{"formula": "Ga2Al3As4Bi", "sg": "R3m, #160", "xc": "r²SCAN", "unit cell volume (hexagonal axes) [Å³]": 736.3, "number of formula units Z": 3}
{"formula": "Bi (bismuth)", "sg": "Pnma, #62", "xc": "PET-OMAD-S (machine-learned potential)", "volume of the unit cell (4 atoms) [Å³]": 130.3}
{"formula": "SrNaSCl", "sg": "R3m, #160", "xc": "r²SCAN", "unit cell volume (hexagonal axes, 12 atoms) [Å³]": 313.2}
{"formula": "SrBi2O4", "sg": "C2/m", "xc": "r²SCAN", "cell volume V (Z = 4) [Å³]": 532.3}
{"formula": "Al2GaPAs2", "sg": "P3m1, #156", "xc": "PET-OMat-S (machine-learned potential)", "conventional cell volume [Å³]": 136.0, "number of atoms in the cell": 6, "volume per atom [Å³]": 22.66}
{"formula": "HgTe", "sg": "F-43m", "xc": "RPBE", "volume of the conventional unit cell [Å³]": 308.4, "number of atoms in the cell": 8}
{"formula": "MoCd15Hg8Se16S8", "sg": "P1, #1", "xc": "r²SCAN+rVV10", "unit cell volume [Å³]": 1313, "number of formula units Z": 1}
{"formula": "FeCuNaTeSe", "sg": "P3m1, #156", "xc": "PET-OMat-S (machine-learned potential)", "unit-cell volume [Å³]": 335.3, "number of atoms in the cell": 15}
{"formula": "InGe2BiSe5", "sg": "P3m1, #156", "xc": "rev-vdW-DF2", "unit cell volume (9 atoms) [Å³]": 229.5, "volume per atom [Å³]": 25.50}
{"formula": "Ti5Sn3", "sg": "P63/mcm", "xc": "r²SCAN", "unit-cell volume (Z = 2) [Å³]": 303.7, "volume per atom [Å³]": 18.98}
{"formula": "In4PN3", "sg": "Cm, #8", "xc": "GFN1-xTB (tight binding)", "cell volume V (Z = 2) [Å³]": 315.2}
{"formula": "AlCoRhTi", "sg": "P4mm, #99", "xc": "PBEsol", "volume of the conventional unit cell (Z = 1) [Å³]": 52.13, "volume per atom [Å³]": 13.03}
{"formula": "scheelite strontium tungstate", "sg": "I41/a, #88", "xc": "PBEsol", "conventional cell volume [Å³]": 347.8, "number of atoms in the cell": 24, "volume per atom [Å³]": 14.49}
{"formula": "Sn2SSe3", "sg": "P3m1, #156", "xc": "LDA", "unit cell volume [Å³]": 136.3, "number of formula units Z": 1, "volume per atom [Å³]": 22.72}
{"formula": "Mg4Sc", "sg": "I4/m, #87", "xc": "vdW-DF-C09", "volume of the conventional unit cell [Å³]": 226.5, "number of formula units Z": 2, "volume per atom [Å³]": 22.65}
{"formula": "GeSCl2", "sg": "Pnna, #52", "xc": "r²SCAN", "conventional cell volume (Z = 4) [Å³]": 491.0}
{"formula": "NaCl (sodium chloride)", "xc": "PET-OMat-S (machine-learned potential)", "volume of the conventional unit cell [Å³]": 184.7, "number of formula units Z": 4}
{"formula": "SnNb", "sg": "Cmcm, #63", "xc": "r²SCAN", "unit-cell volume [Å³]": 494.2, "number of atoms in the cell": 24}
{"formula": "ZrFe2Si2", "sg": "I4/mmm, #139", "xc": "PET-OMat-S (machine-learned potential)", "unit cell volume [Å³]": 138.1, "number of atoms in the cell": 10, "volume per atom [Å³]": 13.81}
{"formula": "InAu2Sr", "sg": "R-3m, #166", "xc": "r²SCAN", "unit cell volume (hexagonal axes, Z = 3) [Å³]": 304.3}
{"formula": "Sn2ZnAgSr", "sg": "I-4m2, #119", "xc": "r²SCAN", "unit-cell volume (10 atoms) [Å³]": 251.2}
{"formula": "GaLuC", "sg": "P21/m, #11", "xc": "HSE06", "unit cell volume [Å³]": 91.44, "number of atoms in the cell": 6}
{"formula": "PbTe (lead telluride)", "sg": "P63/mmc, #194", "xc": "BLYP", "conventional cell volume (4 atoms) [Å³]": 188.5}
{"formula": "TaGeSi", "sg": "I4mm", "xc": "PET-OMat-S (machine-learned potential)", "cell volume (Z = 2) [Å³]": 93.67}
{"formula": "Mg3SeTe2", "sg": "P3m1", "xc": "PBEsol", "conventional cell volume (Z = 1) [Å³]": 185.1, "volume per atom [Å³]": 30.84}
{"formula": "Ga4Pt3ScLa2", "sg": "P-4m2, #115", "xc": "r²SCAN", "cell volume (10 atoms) [Å³]": 203.7, "volume per atom [Å³]": 20.37}
{"formula": "rock-salt cobalt(II) oxide", "sg": "Fm-3m, #225", "xc": "HSE06", "cell volume (Z = 4) [Å³]": 76.80, "volume per atom [Å³]": 9.600}
{"formula": "Al3PSb2", "sg": "Cm, #8", "xc": "r²SCAN", "cell volume V (Z = 4) [Å³]": 627.9, "volume per atom [Å³]": 26.16}
{"formula": "SrSi2", "sg": "P4332", "xc": "PBE", "unit cell volume [Å³]": 283.1, "number of formula units Z": 4, "volume per atom [Å³]": 23.59}
{"formula": "NbCsB2O6", "sg": "Pmn21, #31", "xc": "PBEsol", "conventional cell volume [Å³]": 293.8, "number of atoms in the cell": 20}
{"formula": "Ni2RuInC", "sg": "P4/mmm, #123", "xc": "PBEsol", "cell volume [Å³]": 59.70, "number of formula units Z": 1}
{"formula": "FeBaKO2", "sg": "P4/nmm, #129", "xc": "r²SCAN", "cell volume [Å³]": 204.9, "number of formula units Z": 2}